At the r2SCAN+rVV10 level, monoclinic CuMnO<sub>2</sub>(OH)<sub>2</sub> in Cm (remark: the magnetic order is undecided) shows a maximum magnetic moment on an individual atom of 2.44 Bohr magnetons, a saturation magnetization of 0.33 T and a ferromagnetic stabilization energy relative to the lowest competing magnetic order of -68 meV per magnetic atom. At the r²SCAN level, orthorhombic LaEuO<sub>3</sub> in Pnma (remark: the magnetic order is undecided) shows a maximum magnetic moment on an individual atom of 5.93 Bohr magnetons, a saturation magnetization of 0.88 T and a ferromagnetic stabilization energy relative to the lowest competing magnetic order of 1 meV per magnetic atom.